Computed values

Within r2SCAN meta-GGA, La₂Mg₆Si₃ (P-62m) is found to have a solar-weighted absorptance of an optically thick sample of 44 %, a fraction of daylight transmitted by a 10-nm-thick film of 18 %, a width of the hyperbolic frequency range of 0.00 eV and a mean interband ε″ (800–2500 nm) of 24.

Within r2SCAN+rVV10, 1T'-tungsten ditelluride (P2₁/m) is found to have a solar-weighted absorptance of an optically thick sample of 61 %, a fraction of daylight transmitted by a 10-nm-thick film of 40 %, a width of the hyperbolic frequency range of 0.00 eV and a mean interband ε″ (800–2500 nm) of 11.

Within r2SCAN meta-GGA, Ba₅Ga₅Bi (P-6m2) is found to have a solar-weighted absorptance of an optically thick sample of 49 %, a fraction of daylight transmitted by a 10-nm-thick film of 28 %, a width of the hyperbolic frequency range of 0.00 eV and a mean interband ε″ (800–2500 nm) of 21.

Na₃Sr₂YbBiAs₂ (Amm2) was studied in r2SCAN+rVV10, where its solar-weighted absorptance of an optically thick sample equals 69 %, its fraction of daylight transmitted by a 10-nm-thick film equals 51 %, its width of the hyperbolic frequency range equals 0.00 eV and its mean interband ε″ (800–2500 nm) equals 1.9.

Within r2SCAN meta-GGA, ordered GeSe₀.₈S₀.₂ (C2/m) is found to have a solar-weighted absorptance of an optically thick sample of 34 %, a fraction of daylight transmitted by a 10-nm-thick film of 5 %, a width of the hyperbolic frequency range of 0.00 eV and a mean interband ε″ (800–2500 nm) of 28.

LaMgGeH (P4/nmm) was studied in r2SCAN meta-GGA, where its solar-weighted absorptance of an optically thick sample equals 49 %, its fraction of daylight transmitted by a 10-nm-thick film equals 19 %, its width of the hyperbolic frequency range equals 0.00 eV and its mean interband ε″ (800–2500 nm) equals 14.

Ca₅GeSi₂ (I4/mcm) was studied in r2SCAN meta-GGA, where its solar-weighted absorptance of an optically thick sample equals 57 %, its fraction of daylight transmitted by a 10-nm-thick film equals 22 %, its width of the hyperbolic frequency range equals 0.00 eV and its mean interband ε″ (800–2500 nm) equals 6.3.

Sr6Sn2Si (P-62m) was studied in r2SCAN meta-GGA, where its solar-weighted absorptance of an optically thick sample equals 55 %, its fraction of daylight transmitted by a 10-nm-thick film equals 27 %, its width of the hyperbolic frequency range equals 0.00 eV and its mean interband ε″ (800–2500 nm) equals 5.8.

Ba₂Zr₂O₅ (P4/mmm) was studied in r2SCAN meta-GGA, where its solar-weighted absorptance of an optically thick sample equals 79 %, its fraction of daylight transmitted by a 10-nm-thick film equals 83 %, its width of the hyperbolic frequency range equals 0.00 eV and its mean interband ε″ (800–2500 nm) equals 8.2.

ScAuSi (Pnma) was studied in r2SCAN meta-GGA, where its solar-weighted absorptance of an optically thick sample equals 48 %, its fraction of daylight transmitted by a 10-nm-thick film equals 21 %, its width of the hyperbolic frequency range equals 0.00 eV and its mean interband ε″ (800–2500 nm) equals 25.

Within r2SCAN meta-GGA, BaCuP (P63/mmc) is found to have a solar-weighted absorptance of an optically thick sample of 65 %, a fraction of daylight transmitted by a 10-nm-thick film of 35 %, a width of the hyperbolic frequency range of 0.08 eV and a mean interband ε″ (800–2500 nm) of 1.4.

Within r2SCAN meta-GGA, ZrFe6Sn6 (P6/mmm) is found to have a solar-weighted absorptance of an optically thick sample of 45 %, a fraction of daylight transmitted by a 10-nm-thick film of 19 %, a width of the hyperbolic frequency range of 0.00 eV and a mean interband ε″ (800–2500 nm) of 40.